When TlNp2O6 (P4/nmm) is calculated with DFT (r2SCAN), the volume of the conventional unit cell (18 atoms) is 312.3 Å³.
We ran RPBE on AgPd (Pm) and found that its volume of the conventional unit cell (6 atoms) is 102.8 Å³.
We ran DFT (r2SCAN) on CdCaNaP (F-43m) and found that its volume of the conventional unit cell is 368.9 Å³, its number of formula units Z is 4 and its volume per atom is 23.06 Å³.
When GaCuPdIr (F-43m) is calculated with SOGGA, the volume of the conventional unit cell is 211.0 Å³, the number of atoms in the cell is 16 and the volume per atom is 13.19 Å³.
When ZnPtRhSc (F-43m) is calculated with DFT (PBEsol), the volume of the conventional unit cell is 238.4 Å³, the number of atoms in the cell is 16 and the volume per atom is 14.90 Å³.
We ran DFT (r2SCAN) on SnGa2MgN4 (Pmn2_1) and found that its volume of the conventional unit cell (Z = 2) is 201.1 Å³.
When Sc4CaO6 (C2/m) is calculated with DFT (r2SCAN), the volume of the conventional unit cell (22 atoms) is 265.3 Å³.
We ran DFT (r2SCAN) on ZnPtNiSc (I-4m2) and found that its volume of the conventional unit cell is 116.8 Å³ and its number of formula units Z is 2.
When NbSrAsS6 (P312) is calculated with DFT (LDA), the volume of the conventional unit cell (9 atoms) is 205.3 Å³.
We ran PET-MAD-S 1.6 (machine-learned potential) on Sn2C (I-4m2) and found that its volume of the conventional unit cell is 259.4 Å³ and its number of formula units Z is 4.
We ran DFT (LDA) on TiZr2Mg (P4/mmm) and found that its volume of the conventional unit cell (4 atoms) is 81.63 Å³ and its volume per atom is 20.41 Å³.
When TaV2B (Cmcm) is calculated with DFT (r2SCAN), the volume of the conventional unit cell is 199.0 Å³ and the number of formula units Z is 4.